formula	symmetry	functional	remark	result
CoPd$_3$Ni$_3$	Imm2, no. 44	DFT (PBEsol)	another spin order may be lower	magnetic moment 4.98 μB per formula unit
Ga$_2$GeI$_8$	C2/m, no. 12	rev-vdW-DF2	-	magnetic moment 0.00 μB/formula unit
Ra$_2$Hf$_6$N$_9$	P-31m, no. 162	r2SCAN meta-GGA	-	net magnetic moment per formula unit 0.00 μB
YPd$_2$Zn$_9$	I4$_1$/amd, no. 141	r2SCAN meta-GGA	-	total spin moment per formula unit 0.00 μB
RbMn$_2$F$_6$	Imma, no. 74	r2SCAN meta-GGA	-	net moment per formula unit 9.0 μB
CuCdPdO4	Imma	r²SCAN+U	-	magnetic moment 0.00 μB per formula unit
NbMn$_4$Al	F-43m, no. 216	MS-B86bl	other calculations of this phase find no net moment	magnetic moment 3.15 μB/formula unit
Rb2ZnNiCl6	P-3m1	DFT-LDA	another spin order may be lower	net magnetic moment 2.0 μB/formula unit